DFT results

Within r2SCAN+rVV10, bilayer NbSe2 (group 160) is found to have a normal stiffness of 74.6 GPa/nm, a ks of 17.2 GPa/nm and a gap between the layers' outermost nuclei of 3.11 Å.
bilayer MgIn₂Se₄ was studied in r2SCAN+rVV10, where its normal stiffness equals 39.8 GPa/nm, its ks equals 9.6 GPa/nm and its gap between the layers' outermost nuclei equals 3.142 Å.
bilayer VBr₂ was studied in r2SCAN+rVV10 (remark: this method failed a lab check: normal stiffness), where its normal stiffness equals 42.2 GPa/nm.
Within r2SCAN+rVV10, bilayer KF(H₂O)₂ (remark: this method failed a lab check: normal stiffness) is found to have a normal stiffness of 104 GPa/nm.
bilayer TaFeTe₄ was studied in r2SCAN+rVV10, where its normal stiffness equals 53.5 GPa/nm, its ks equals 18.2 GPa/nm and its gap between the layers' outermost nuclei equals 2.815 Å.
bilayer Al₂Si₂O₅(OH)₄ was studied in r2SCAN+rVV10 (remark: this method failed a lab check: normal stiffness), where its normal stiffness equals 94.7 GPa/nm.
bilayer SnPS₃ was studied in r2SCAN+rVV10, where its normal stiffness equals 37.3 GPa/nm, its ks equals 9.85 GPa/nm and its gap between the layers' outermost nuclei equals 3.10 Å.
bilayer TiS2 was studied in r2SCAN+rVV10, where its normal stiffness equals 70.7 GPa/nm, its ks equals 22.5 GPa/nm and its gap between the layers' outermost nuclei equals 2.950 Å.
Within r2SCAN+rVV10, bilayer Pd2TlSe3 (remark: this method failed a lab check: normal stiffness) is found to have a normal stiffness of 75.0 GPa/nm.
bilayer ThTe₂ was studied in r2SCAN+rVV10, where its normal stiffness equals 38.4 GPa/nm, its ks equals 8.9 GPa/nm and its gap between the layers' outermost nuclei equals 3.331 Å.
bilayer AcTe₂Se was studied in r2SCAN+rVV10, where its normal stiffness equals 50.3 GPa/nm, its ks equals 12.8 GPa/nm and its gap between the layers' outermost nuclei equals 3.771 Å.